When Ac₄SeS₃Te₂ (Cm, #8) is calculated with PBEsol, the cell volume V is 653.3 Å³, the number of formula units Z is 2 and the volume per atom is 32.67 Å³.
We ran PBE on lead pyrovanadate (Fd3̄m, #227) and found that its volume of the unit cell (88 atoms) is 1109 Å³ and its volume per atom is 12.61 Å³.
We ran LDA on Ga₅N₂As₃ (Imm2, #44) and found that its unit-cell volume is 341.6 Å³, its number of formula units Z is 2 and its volume per atom is 17.08 Å³.
When AgCu2Al3 (P2/m) is calculated with PET-OMat-S (machine-learned potential), the cell volume V is 87.82 Å³ and the number of formula units Z is 1.
We ran r²SCAN on TaNbMoCr (F4̄3m, #216) and found that its unit cell volume is 251.5 Å³ and its number of atoms in the cell is 16.
We ran r²SCAN on Sr₂TaP₂ (Cm, #8) and found that its conventional cell volume is 4053 Å³, its number of formula units Z is 32 and its volume per atom is 25.33 Å³.
We ran PBE on Ag (Fm-3m) and found that its unit cell volume is 71.34 Å³ and its number of atoms in the cell is 4.
When YIn2AlP4 (I4/mmm) is calculated with PET-MAD-S 1.6 (machine-learned potential), the unit cell volume is 329.1 Å³ and the number of formula units Z is 2.